Simulation summary

| Formula | Space group | Functional | Result |
|---|---|---|---|
| KAlMo2O8 | P-3m1 | DFT-r2SCAN | stabilization energy due to electron self-trapping 0.86 eV; energy of the self-trapped electron level below the conduction band edge 2.02 eV |
| corundum-type Mg4Ta2O9 | P-3c1 | DFT-r2SCAN | stabilization energy due to electron self-trapping 0.66 eV; energy of the self-trapped electron level below the conduction band edge 1.94 eV; depth of the self-trapped electron level on Ta 1.94 eV |
| K3GaV2O8 | No. 164 | DFT-r2SCAN | stabilization energy due to electron self-trapping 0.83 eV; energy of the self-trapped electron level below the conduction band edge 1.92 eV |